Simulation summary

CdWS4 (I41/a) by mBEEF → cell volume 696.8 Å³, number of atoms in the cell 24
tetragonal AlLaBaO$_{4}$ (No. 107) by GGA-PBEsol → cell volume (14 atoms) 186.4 Å³
cubic ZnLa (No. 221) by PET-OMAD-S (machine-learned potential) → cell volume 49.72 Å³, number of atoms in the cell 2
cubic ordered ZnS$_{0.5}$Se$_{0.5}$ (No. 216) by optB88-vdW → cell volume 1379 Å³, number of atoms in the cell 64, volume per atom 21.54 Å³
Sc4B (Cmcm) by r²SCAN → cell volume 413.8 Å³, number of formula units Z 4, volume per atom 20.69 Å³
Al4PAs2Sb (R3m) by GGA-PBEsol → cell volume (hexagonal axes) 568.4 Å³, number of formula units Z 3, volume per atom 23.68 Å³
CsGdPt6Be2 (P6/mmm) by r²SCAN → cell volume (10 atoms) 219.9 Å³, volume per atom 21.99 Å³
tetragonal VTa$_{5}$Si$_{4}$ (No. 83) by optPBE-vdW → cell volume 156.2 Å³, number of atoms in the cell 10
tetragonal vanadium monoxide (No. 129) by r²SCAN → cell volume 35.37 Å³, number of atoms in the cell 4
orthorhombic SnIn$_{3}$Cu$_{4}$ (No. 25) by GGA-PBE → cell volume (8 atoms) 147.0 Å³
tetragonal NiCs$_{2}$Cl$_{5}$ (No. 123) by r2SCAN+rVV10 → cell volume 248.4 Å³, number of atoms in the cell 8
orthorhombic Ti$_{4}$CN (No. 22) by MACE-MPA-0 (machine-learned potential) → cell volume (Z = 4) 314.7 Å³, volume per atom 13.11 Å³